DFT results

When triclinic TiInTl2Br6 in P-1 is calculated with r²SCAN+U+rVV10, the unit-cell volume (Z = 1) is 326.6 Å³ and the volume per atom is 32.66 Å³. We ran optB88-vdW on orthorhombic MgBaF4 in Cmc21 and found that its unit-cell volume is 351.6 Å³ and its number of atoms in the cell is 24. We ran DFT-r2SCAN on tetragonal Hf3Si2 in P4/mbm and found that its unit-cell volume is 179.3 Å³ and its number of formula units Z is 2. When In2GeI8 in C2/m is calculated with r²SCAN+rVV10, the unit-cell volume (Z = 2) is 912.6 Å³ and the volume per atom is 41.48 Å³. When tetragonal SnCd3SeTe3 in P4/mmm is calculated with DFT-r2SCAN, the unit-cell volume (8 atoms) is 223.3 Å³. We ran r²SCAN+rVV10 on tetragonal AlRu6Ni in P4/mmm and found that its unit-cell volume (8 atoms) is 105.1 Å³. When alpha-ThSi2-type LaGe2 in I41/amd is calculated with DFT-PBE, the unit-cell volume is 292.2 Å³ and the number of formula units Z is 4. When orthorhombic AlCr2B2 in Cmmm is calculated with DFT-PBE, the unit-cell volume is 94.65 Å³, the number of formula units Z is 2 and the volume per atom is 9.465 Å³.